DFT results

2H-MoS₂ in #194, F_S-W_Mo; HSE06 (remark: shallow levels aren't counted); upper limit of the stable charge-state range 1 e; most negative stable charge state -1 e